First-principles data

Q: What does DFT-r2SCAN give for RbCrCl3 in No. 221?
A: The unit-cell volume (5 atoms) is 123.0 Å³.